monoclinic distrontium silicate [P2<sub>1</sub>/m, no. 11] was studied in r2SCAN shifted to the HSE06 gap, where its refractive index at 589 nm (along b) equals 1.73, its refractive index at 589 nm (at 47° from c) equals 1.74 and its refractive index at 589 nm (at 31° from a) equals 1.75. In experiments on Sr2SiO4 (phase not stated), the refractive index is 1.756 (at 589 nm, greatest principal value). orthorhombic PaTl<sub>3</sub>S<sub>4</sub> [Cmmm, no. 65] was studied in r2SCAN shifted to the HSE06 gap + spin-orbit coupling, where its refractive index at 589 nm (along a) equals 3.10, its refractive index at 589 nm (along b) equals 3.27 and its refractive index at 589 nm (along c) equals 3.07. Within r2SCAN shifted to the HSE06 gap, ThFeH6 [R-3m] is found to have a refractive index at 589 nm (across c) of 2.73 and a refractive index at 589 nm (along c) of 2.79. PbZnCo2F8 [P2/m] was studied in r2SCAN+U shifted to the HSE06 gap, where its refractive index at 589 nm (nearly perpendicular to the bc plane) equals 1.62, its refractive index at 589 nm (at 3° from c) equals 1.63 and its refractive index at 589 nm (along b) equals 1.66. Fr2Rh3Se4 [Fmmm] was studied in r2SCAN+rVV10 shifted to the HSE06 gap, where its refractive index at 589 nm (along a) equals 3.87, its refractive index at 589 nm (along b) equals 3.79 and its refractive index at 589 nm (along c) equals 2.77. Within r2SCAN+rVV10 shifted to the HSE06 gap, InNb4Te8 [Imm2] is found to have a refractive index at 589 nm (along a) of 3.44, a refractive index at 589 nm (along b) of 3.39 and a refractive index at 589 nm (along c) of 3.37. Within r2SCAN+rVV10 shifted to the HSE06 gap, Zn3AsBr3 [Pm] is found to have a refractive index at 589 nm (at 36° from a) of 2.29, a refractive index at 589 nm (at 35° from c) of 2.30 and a refractive index at 589 nm (along b) of 2.37. Sr5CaAl2O8F2 [Fmm2] was studied in r2SCAN shifted to the HSE06 gap, where its refractive index at 589 nm (along a) equals 1.78, its refractive index at 589 nm (along b) equals 1.77 and its refractive index at 589 nm (along c) equals 1.78. rhombohedral NpTlBr<sub>6</sub> [R-3, no. 148] was studied in r2SCAN+rVV10 shifted to the HSE06 gap, where its refractive index at 589 nm (across c) equals 2.26 and its refractive index at 589 nm (along c) equals 2.44. trigonal TcNaRbF<sub>6</sub> [P-31c, no. 163] was studied in r2SCAN shifted to the HSE06 gap, where its refractive index at 589 nm (across c) equals 1.45 and its refractive index at 589 nm (along c) equals 1.44. triclinic Ag<sub>3</sub>FrF<sub>6</sub> [P1, no. 1] was studied in r2SCAN shifted to the HSE06 gap, where its refractive index at 589 nm (at 46° from b) equals 2.16, its refractive index at 589 nm (at 46° from c) equals 2.46 and its refractive index at 589 nm (at 44° from a) equals 3.83. monoclinic Ba<sub>2</sub>PdO<sub>6</sub>H<sub>6</sub> [P2<sub>1</sub>/c, no. 14] was studied in r2SCAN shifted to the HSE06 gap, where its refractive index at 589 nm (at 10° from a) equals 1.78, its refractive index at 589 nm (along b) equals 1.81 and its refractive index at 589 nm (nearly perpendicular to the ab plane) equals 1.84. CaRuF6 [C2/m] was studied in r2SCAN+rVV10 shifted to the HSE06 gap, where its refractive index at 589 nm (at 5° from b) equals 1.61, its refractive index at 589 nm (at 26° from c) equals 1.67 and its refractive index at 589 nm (at 37° from a) equals 1.69. β-tripotassium hexafluoroaluminate was studied in r2SCAN shifted to the HSE06 gap, where its refractive index at 589 nm (across c) equals 1.39 and its refractive index at 589 nm (along c) equals 1.40. In experiments on K3AlF6 (I41/a), the refractive index is 1.377 (at 589 nm). monoclinic CeLa<sub>2</sub>Rb<sub>3</sub>Te<sub>6</sub> [C2/m, no. 12] was studied in r2SCAN+rVV10 shifted to the HSE06 gap, where its refractive index at 589 nm (perpendicular to the ab plane) equals 2.24, its refractive index at 589 nm (along a) equals 2.39 and its refractive index at 589 nm (along b) equals 2.39. Within r2SCAN+rVV10 shifted to the HSE06 gap, monoclinic NpBa<sub>2</sub>Rb<sub>3</sub>Se<sub>6</sub> [C2/m, no. 12] is found to have a refractive index at 589 nm (at 13° from a) of 2.11, a refractive index at 589 nm (at 45° from c) of 2.26 and a refractive index at 589 nm (at 32° from b) of 2.32.